First-principles data

BaCaPtAl (R3m), La substituting for Ba, 1 in 7 by PET-MAD-S 1.6 (machine-learned potential) => substitutional energy -0.01 eV
PtAg$_2$Cu$_3$ (No. 47), substitutional zinc on the silver site, 1 in 12 by DFT-HSE06 => substitutional energy -1.05 eV
Ti$_2$Pd$_3$Ag (No. 99), substitutional zinc on the silver site, 1 in 4 by MACE-MPA-0 (machine-learned potential) => substitutional energy -0.49 eV
MgCu2SiSTe3 (Cm), Sb substituting for Te (site 1 of 2), 1 in 12 by DFT-r2SCAN => substitutional energy 1.26 eV
Cd2SeTe (P3m1), S substituting for Te, 1 in 9 by SevenNet-l3i5+D3(BJ) (machine-learned potential) => substitutional energy -0.65 eV
ordered Cd$_{0.375}$Zn$_{0.625}$Te (No. 8), substitutional chlorine on the tellurium site (site 6 of 8), 1 in 24 by DFT (LDA) (remark: doubtful: it includes the strain energy of another functional's geometry) => substitutional energy 0.03 eV
L10 manganese aluminum, substitutional palladium on the aluminum site, 1 in 16 by PET-OMat-S (machine-learned potential) => substitutional energy 0.47 eV
AlGeP (P3m1), Pb substituting for Ge (next to 1 Al and 3 Ge), 1 in 8 by PBEsol+D3 (remark: doubtful: it includes the strain energy of another functional's geometry) => substitutional energy 1.16 eV